| crystal | symmetry | theory | remark | result |
|---|---|---|---|---|
| Ru4O3F9 | P1 | hybrid DFT (HSE06) | - | computed min. direct gap 1.36 eV |
| Ac1 H8 K1 N4 | C2/c | hybrid DFT (HSE06) | - | computed min. direct gap 3.79 eV; computed electronic band gap Eg with SOC included 3.71 eV; computed direct gap Eg,dir with spin-orbit coupling included 3.74 eV |
| Am1 K5 O5 | C2/m | DFT (r2SCAN) | - | computed min. direct gap 0.81 eV; computed electronic band gap Eg with SOC included 0.83 eV |
| Rb2DyHoTe4 | P2/m | hybrid DFT (HSE06) | 4f levels left out | computed min. direct gap 1.94 eV |
| PbY2O4 | Fd-3m | hybrid DFT (HSE06) | - | computed min. direct gap 4.12 eV; computed electronic band gap Eg with SOC included 3.55 eV; computed direct gap Eg,dir with spin-orbit coupling included 3.75 eV |
| Mo7CS16 | Cm | hybrid DFT (HSE06) | - | computed min. direct gap 0.60 eV; computed electronic band gap Eg with SOC included 0.60 eV |
| sulvanite-type Cu3VSe4 | - | hybrid DFT (HSE06) | - | computed min. direct gap 2.01 eV |
| C17H12N2 | P-1 | hybrid DFT (HSE06) | - | computed min. direct gap 3.64 eV; computed electronic band gap Eg with SOC included 3.55 eV |